[r2SCAN] MgScZr2N4 (Imma, #74): energy above the hull (EAH) = 17 meV atom⁻¹, energy of cohesion = 6.38 eV/atom, density of states at the Fermi level = 0.15 per eV per atom, bare Sommerfeld coefficient = 2.88 mJ/(mol K²), crystallographic density Dx = 5.52 g/cm3
[r2SCAN] MgZn2BeO4 (I-42m, #121): CV,m at 50 K = 16.8 J/(mol K), CV,m at 100 K = 48.8 J/(mol K), CV,m at 200 K = 105.6 J/(mol K), CV,m at 298 K = 142.4 J/(mol K), CV,m at 600 K = 181.6 J/(mol K), CV,m at 1000 K = 192.8 J/(mol K)
[r2SCAN+U] orthorhombic dysprosium ferrite (DyFeO3): CV,m at 50 K = 15.0 J/(mol K), CV,m at 100 K = 40.0 J/(mol K), CV,m at 200 K = 79.5 J/(mol K), CV,m at 298 K = 99.0 J/(mol K), CV,m at 600 K = 117.0 J/(mol K), CV,m at 1000 K = 122.0 J/(mol K)
[PBEsol+DMFT] NiSnGe (F-43m): Sommerfeld coefficient γ = 3.012 mJ/(mol K²)
[PET-MAD, harmonic, at constant volume, on a structure that the potential relaxed and DFT didn't] Pb7C2 (P21/m): MLIP harmonic CV(298 K) = 190.8 J/(mol K)
[r2SCAN] silver metaborate (AgBO2) (Cc, #9): CV,m at 50 K = 22.8 J/(mol K), CV,m at 100 K = 36.4 J/(mol K), CV,m at 200 K = 52.8 J/(mol K), CV,m at 298 K = 64.0 J/(mol K), CV,m at 600 K = 83.6 J/(mol K), CV,m at 1000 K = 92.8 J/(mol K)
[r2SCAN] BiNiIO6 (P-31c): S_vib at 50 K = 16.2 J/(mol K), S_vib at 100 K = 51.3 J/(mol K), S_vib at 200 K = 123.3 J/(mol K), S_vib at 298 K = 185.4 J/(mol K), S_vib at 600 K = 320.4 J/(mol K), S_vib at 1000 K = 429.3 J/(mol K)
[r2SCAN+rVV10] amorphous Sn71In29 oxide (remark: a learned potential made the glass): phonon contribution to the entropy at 300 K = 2.43 k_B per atom, vibrational zero-point energy = 66.8 meV atom⁻¹
[r2SCAN] Zr3O3N2 (Cmcm, #63): S_vib at 50 K = 6.4 J/(mol K), S_vib at 100 K = 29.6 J/(mol K), S_vib at 200 K = 88.8 J/(mol K), S_vib at 298 K = 142.4 J/(mol K), S_vib at 600 K = 260.8 J/(mol K), S_vib at 1000 K = 357.6 J/(mol K)
[r2SCAN] PrNi (Cmcm, #63): energy above the hull (EAH) = 0.0 meV atom⁻¹, density of states at the Fermi level = 0.77 per eV per atom, bare Sommerfeld coefficient = 3.64 mJ/(mol K²), crystallographic density Dx = 7.44 g/cm3
[r2SCAN+rVV10] RbDyZnTe3 (Cmcm, #63): S_vib at 50 K = 55.2 J/(mol K), S_vib at 100 K = 128.4 J/(mol K), S_vib at 200 K = 222.6 J/(mol K), S_vib at 298 K = 280.2 J/(mol K), S_vib at 600 K = 383.4 J/(mol K), S_vib at 1000 K = 459.6 J/(mol K)
[PBEsol+DMFT] WCr2PtC (P4/mmm), +0.5% biaxial strain in the (001) plane: Sommerfeld coefficient γ = 22.435 mJ/(mol K²)
[r2SCAN] Sc6CSe3S2 (C2/m, #12): energy above the hull (EAH) = 0.0 meV atom⁻¹, energy of cohesion = 5.59 eV/atom, density of states at the Fermi level = 0.43 per eV per atom, bare Sommerfeld coefficient = 12.1 mJ/(mol K²), crystallographic density Dx = 4.43 g/cm3
[r2SCAN] WCrRh6 (P4/mmm, #123): energy above the hull (EAH) = 8 meV atom⁻¹, energy of cohesion = 5.72 eV/atom, density of states at the Fermi level = 0.80 per eV per atom, bare Sommerfeld coefficient = 15.12 mJ/(mol K²), crystallographic density Dx = 12.79 g/cm3, ΔEf with SOC = -0.204 eV/atom
[r2SCAN+rVV10] Au2GaBr6 (C2/c, #15): energy above the hull (EAH) = 93 meV atom⁻¹, energy of cohesion = 2.56 eV/atom, density of states at the Fermi level = 0.21 per eV per atom, bare Sommerfeld coefficient = 4.59 mJ/(mol K²), crystallographic density Dx = 4.86 g/cm3, ΔEf with SOC = -0.375 eV/atom
[r2SCAN+rVV10] LAH (LiAlH4) (I41/a, #88): S_vib at 50 K = 3.6 J/(mol K), S_vib at 100 K = 16.8 J/(mol K), S_vib at 200 K = 44.4 J/(mol K), S_vib at 298 K = 69.6 J/(mol K), S_vib at 600 K = 133.2 J/(mol K), S_vib at 1000 K = 194.4 J/(mol K) [expt.: LiAlH4 (P21/c): standard entropy 78.7 J/(mol K) (298 K)]